With r2SCAN+rVV10, we obtain for C12H8N2Te4 (space group P-1, no. 2) a DOS within ~0.4 eV of EF of 0.085 states/eV per atom.